Computed values

[PBEsol+SOC] PuGe3 [Pm-3m] (remark: not the ground state): total spin moment = 4.01 μB per formula unit
[r²SCAN+D4] Si2H5Cl3 [P1]: net moment m per formula unit = 0.00 μB
[PBE] VNi15Si4 [P4/mmm]: total magnetic moment = 0.00 μB/formula unit
[r²SCAN+rVV10] La2FeRhTe6 [P21/m] (remark: the magnetic order is undecided): magnetic moment = 0.00 μB per formula unit